formula; symmetry; system; theory; remark; result
CaY₄Se₅; R-3m; -; DFT-r2SCAN; -; incompressibility 74 GPa
Ho2Co3Si5; C2/c; -; DFT-r2SCAN; -; "single-crystal elastic constant C44 102 GPa; single-crystal elastic constant C55 83.9 GPa; single-crystal elastic constant C66 116 GPa; single-crystal elastic constant C15 12.5 GPa; single-crystal elastic constant C25 1.4 GPa; single-crystal elastic constant C35 6.2 GPa"
Cs₂NiH₆; Fm-3m; -; r2SCAN shifted to the HSE06 gap; -; "direct absorption onset at α = 10 μm⁻¹ 4.98 eV; direct absorption coefficient at 589 nm 0.00 per μm; theoretical maximum power conversion efficiency of a 0.5 μm thick solar cell from direct absorption 0.0 %"
Lu₃Mn₄Ge₄; Immm; -; DFT-r2SCAN; -; "density 8.63 g/cm3; E_hull (compound itself excluded from the hull) -16 meV per atom; cohesive energy per atom 4.37 eV atom⁻¹; Fermi-level density of states 0.60 per eV per atom"
CsAmTe₂; R-3m; -; r2SCAN+rVV10; -; g(E_F) 0.76 per eV per atom
SbB2O4F; P32; -; DFT-r2SCAN; -; "distance to the convex hull 8 meV per atom; cohesive energy per atom 5.71 eV atom⁻¹; density 4.45 g/cm3; E_form (SOC) -2.304 eV atom⁻¹"
In₃Al₄AsBi₆; R3m; +1.6% uniaxial strain along [0001]; DFT-r2SCAN; -; mean strain normal to the load axis -0.340 %
NaAg2YCl6; R3; -; DFT-r2SCAN; -; incompressibility 33 GPa
Ba₄Ta₂WO₁₂; R3m; at 600 K; DFT-r2SCAN; -; "lattice component of thermal conductivity (κ_l) 1.8 W/mK; lattice thermal conductivity without isotope scattering 1.8 W/mK; lattice thermal conductivity at a crystallite size of 100 nm 1.7 W/mK; lattice contribution to the thermal diffusivity 0.67 mm²/s; isochoric heat capacity per unit volume 2.71 MJ/(m³ K); anharmonic phonon line width in % of frequency (heat-capacity-weighted average) 5.3"
Co₇CuN₂; P4/mmm; -; HSE12s; -; calculated band gap E_g 0.0 eV
MgAg₂In; Fm-3m; -; DFT-r2SCAN; -; "plasma energy ħω_p 7.7 eV; rms Fermi velocity 1.45 ×10⁶ m/s; Allen–Dynes logarithmically averaged phonon energy 8.0 meV; ħω̄_2 12 meV; λ⟨(ħω)²⟩ 48 meV²; phonon energy ħω where cumulative λ(ω) reaches λ/2 7.7 meV"
CsTlCeCl6; P-31c; -; r2SCAN with spin–orbit coupling; -; "hole-band spin splitting 0.00 meV; linear-in-k valence-band spin-splitting parameter 0.00 eV Å; SOC-induced conduction-band spin splitting 0.00 meV; conduction-band spin-splitting coefficient α 0.00 eV Å"
Na₂Cu₄S₃; C2/m; holes; r2SCAN with spin–orbit coupling; The undoped crystal's own electrons and holes change the coefficient by 10 μV/K or more up to 10¹⁹ per cm³ at 300 K, up to 10²⁰ at 600 K and up to 10²⁰ at 900 K, and the second set's often at heavier doping and lower temperature too. Those values hang on the gap, and on giving electrons and holes the same relaxation time. r2SCAN usually makes a gap too narrow. HSE06 gives these bands a gap of 0.78 eV; "thermopower at 600 K for a doping level of 1e+18 cm⁻³ 62 μV/K; thermopower at 600 K for a doping level of 1e+19 cm⁻³ 132 μV/K; thermopower at 600 K for a doping level of 1e+20 cm⁻³ 194 μV/K; thermopower at 600 K for a doping level of 1e+21 cm⁻³ 55 μV/K"
Yb₂Fe₂O₇; Fd-3m; -; r2SCAN+U; -; "nearest-neighbour bond length d(Fe–O) 1.94 Å; nearest-neighbour bond length d(Yb–O) 2.15 Å"
Hf2NiGeSi; C2/m; -; DFT-r2SCAN; -; "nearest-neighbour bond length d(Ni–Si) 2.25 Å; nearest-neighbour bond length d(Ni–Ge) 2.39 Å; nearest-neighbour bond length d(Hf–Ge) 2.71 Å"
carbon diselenide (CSe₂); R-3c; at 1 GPa; PET-OMat-S+D3(BJ) (machine-learned potential); -; mean atomic volume 26 Å³/atom
bixbyite scandia; -; Mn incorporated on the Sc sublattice, site 24d at 0.29 0 0.25; r2SCAN with HSE06 band edges; -; "unpaired-electron count n_unp at a net charge of +2 2; unpaired-electron count n_unp at a net charge of +1 3; unpaired-electron count n_unp at a net charge of 0 4; unpaired-electron count n_unp at a net charge of -1 5; unpaired-electron count n_unp at a net charge of -2 4"
(1 1 0)-oriented CsFe₂Se₃ surface; Cmcm; 14.8 Å film; DFT-PBEsol; -; "electronic density of states near the Fermi level (within about 0.2 eV) 0.548 states/eV per atom; degree of spin polarisation around E_F -9.51 %; maximum site-projected spin moment 1.043 μB"
TaV₄B₄; I4/mmm; -; DFT-r2SCAN; -; calculated band gap E_g 0.0 eV
Rb(O₂)F₂; P-1; -; r2SCAN+rVV10 shifted to the HSE06 gap; -; "direct absorption onset at α = 10 μm⁻¹ 2.36 eV; direct absorption coefficient at 589 nm 0.00 per μm; theoretical maximum power conversion efficiency of a 0.5 μm thick solar cell from direct absorption 14.7 %"
InSe(0001) [P6₃/mmc] contacted by cubic NiAl(111); -; -; r2SCAN+rVV10 with HSE06 band edges; this method failed a lab check: a barrier's change between two metals on one substrate; "n-type barrier height -0.183 eV; p-type barrier height 1.30 eV"
SrBOF₃; P2₁/c; -; DFT-r2SCAN; -; "electron effective mass along [010] 0.52 m_0; effective electron mass at 7° to the a* axis 0.56 m_0; electron effective mass in a direction tilted 7 degrees from the c axis 0.63 m_0"
Lu₃AlO₆; Cmc2₁; -; DFT-r2SCAN; -; "strongest IR peak position 242 1/cm; integrated IR intensity (strongest peak) 766 km/mol; ΣI_IR 7111 km/mol; highest polar LO phonon frequency 808 1/cm"
Li₂USnSe₄; P2/m; -; DFT-r2SCAN; -; "occupation n_4p per Se atom 4.7; occupied Se 4p band center relative to the valence band maximum -2.80 eV"